DFT results

| crystal | space group | theory | result |
|---|---|---|---|
| Cu2CoSnS4 | I-42m | r²SCAN | abs(CQ) for Co 16.1 MHz; highest ν_NQR(Co) 3.46 MHz; principal EFG component Vzz at the Sn site 1.71 ×10²¹ V/m²; Sn-site field-gradient asymmetry parameter 0.06; principal EFG component Vzz at the S site 11.0 ×10²¹ V/m²; S-site field-gradient asymmetry parameter 0.17 |
| EuBrCl | No. 62 | r²SCAN+rVV10 | abs(CQ) for Br 41.1 MHz; highest ν_NQR(Br) 20.5 MHz; principal EFG component Vzz at the Cl site 2.43 ×10²¹ V/m²; Cl-site field-gradient asymmetry parameter 0.15; abs(CQ) for Cl 4.80 MHz; highest ν_NQR(Cl) 2.41 MHz |
| PdZnAl | No. 107 | r²SCAN | abs(CQ) for Zn 7.98 MHz; highest ν_NQR(Zn) 2.39 MHz; principal EFG component Vzz at the Al site -0.63 ×10²¹ V/m²; Al-site field-gradient asymmetry parameter 0.00; abs(CQ) for Al 2.24 MHz; highest ν_NQR(Al) 0.673 MHz |
| NaTlCaBr6 | No. 163 | r²SCAN+rVV10 | abs(CQ) for Br 201 MHz; highest ν_NQR(Br) 106 MHz |
| Sc2NiZnC | No. 123 | r²SCAN | abs(CQ) for Ni 19.1 MHz; highest ν_NQR(Ni) 9.55 MHz; principal EFG component Vzz at the Zn site -3.16 ×10²¹ V/m²; Zn-site field-gradient asymmetry parameter 0.00; abs(CQ) for Zn 9.33 MHz; highest ν_NQR(Zn) 2.80 MHz |
| Ba2Pd6AlSn | No. 12 | r²SCAN | abs(CQ) for Al 16.2 MHz; highest ν_NQR(Al) 4.87 MHz; principal EFG component Vzz at the Sn site -19.1 ×10²¹ V/m²; Sn-site field-gradient asymmetry parameter 0.23 |
| ScAg3Al2 | P63/mmc | r²SCAN | abs(CQ) for Al 8.16 MHz; highest ν_NQR(Al) 2.45 MHz |
| Ni2Pt6Ga | No. 12 | r²SCAN | abs(CQ) for Ga 21.7 MHz; highest ν_NQR(Ga) 11.5 MHz |
| C3H5NO2SZn | No. 19 | r²SCAN+rVV10 | abs(CQ) for Zn 16.3 MHz; highest ν_NQR(Zn) 4.57 MHz; principal EFG component Vzz at the S site 17.6 ×10²¹ V/m²; S-site field-gradient asymmetry parameter 0.19; abs(CQ) for S 29.5 MHz; highest ν_NQR(S) 14.8 MHz |
| HfTiAl | P63/mmc | r²SCAN | abs(CQ) for Ti 24.9 MHz; highest ν_NQR(Ti) 5.34 MHz; principal EFG component Vzz at the Al site 1.21 ×10²¹ V/m²; Al-site field-gradient asymmetry parameter 0.00; abs(CQ) for Al 4.29 MHz; highest ν_NQR(Al) 1.29 MHz |
| C10H14B2Cl4N2O4Pt | No. 2 | r²SCAN+rVV10 | abs(CQ) for B 2.89 MHz; highest ν_NQR(B) 1.46 MHz |
| TcICl3 | Cc | r²SCAN+rVV10 | abs(CQ) for I 844 MHz; highest ν_NQR(I) 248 MHz |
| Sr3Y(BO3)3 | No. 148 | r²SCAN | abs(CQ) for B 2.65 MHz; highest ν_NQR(B) 1.33 MHz |
| (NH4)2Co(H2P2O7)2·2H2O | No. 2 | r²SCAN+U+rVV10 | abs(CQ) for Co 102 MHz; highest ν_NQR(Co) 21.2 MHz |
| BaMnNpO5 | No. 15 | r²SCAN+U | abs(CQ) for Mn 19.5 MHz; highest ν_NQR(Mn) 5.80 MHz |
| KIn2TiBr6 | No. 2 | r²SCAN+U+rVV10 | abs(CQ) for In 52.2 MHz; highest ν_NQR(In) 8.62 MHz; principal EFG component Vzz at the Ti site 7.44 ×10²¹ V/m²; Ti-site field-gradient asymmetry parameter 0.11; abs(CQ) for Ti 44.4 MHz; highest ν_NQR(Ti) 9.51 MHz |
| Sr2La2CoW2O12 | R-3m | r²SCAN+U | abs(CQ) for La 41.1 MHz; highest ν_NQR(La) 8.80 MHz; principal EFG component Vzz at the Co site 10.7 ×10²¹ V/m²; Co-site field-gradient asymmetry parameter 0.00; abs(CQ) for Co 109 MHz; highest ν_NQR(Co) 23.3 MHz |
| Ca4PdAg | No. 124 | r²SCAN | abs(CQ) for Pd 110 MHz; highest ν_NQR(Pd) 33.1 MHz |
| Ba2GeS3F2 | Pnma | r²SCAN | abs(CQ) for Ge 47.6 MHz; highest ν_NQR(Ge) 7.88 MHz; principal EFG component Vzz at the F site -0.44 ×10²¹ V/m²; F-site field-gradient asymmetry parameter 0.33 |
| C14H14Cl2CuN2O | No. 4 | r²SCAN+rVV10 | abs(CQ) for O 8.29 MHz; highest ν_NQR(O) 2.37 MHz |
| NaMgSbCl6 | No. 163 | r²SCAN+rVV10 | abs(CQ) for Mg 0.095 MHz; highest ν_NQR(Mg) 0.028 MHz; principal EFG component Vzz at the Sb site 1.23 ×10²¹ V/m²; Sb-site field-gradient asymmetry parameter 0.00; abs(CQ) for Sb 16.2 MHz; highest ν_NQR(Sb) 4.86 MHz |
| Mg2PdGa | No. 11 | r²SCAN | abs(CQ) for Ga 26.5 MHz; highest ν_NQR(Ga) 14.9 MHz |
| KPbAsCl6 | No. 149 | r²SCAN+rVV10 | abs(CQ) for Cl 23.3 MHz; highest ν_NQR(Cl) 12.4 MHz |
| SrCa7Mn7TiO24 | R3m | r²SCAN+U | abs(CQ) for Ti 0.755 MHz; highest ν_NQR(Ti) 0.162 MHz |